Simulation summary

Crystal; Symmetry; Functional; Result
MoO3; P213; r2SCAN; volume of the conventional unit cell (64 atoms) 1102 Å³
monoclinic BaPdSn; No. 14; r2SCAN; "volume of the conventional unit cell 351.0 Å³; number of atoms in the cell 12"
RaBaSb; I4/mmm; r2SCAN+rVV10; volume of the conventional unit cell (Z = 4) 539.6 Å³
tetragonal Lu4FeMg3; No. 123; HSE06; "volume of the conventional unit cell (Z = 1) 192.3 Å³; volume per atom 24.03 Å³"
WC-type ZrSe; No. 187; LAK; "volume of the conventional unit cell (Z = 1) 41.71 Å³; volume per atom 20.85 Å³"
trigonal Cd2Zn2SeTe3; No. 156; Stillinger-Weber (force field); volume of the conventional unit cell (8 atoms) 235.7 Å³
LaIr2Zn2B; P4/mmm; mBEEF; "volume of the conventional unit cell 96.93 Å³; number of atoms in the cell 6"
alpha-NaAlO2; R-3m; PBEsol; "volume of the conventional unit cell (hexagonal axes, Z = 3) 113.9 Å³; volume per atom 9.495 Å³"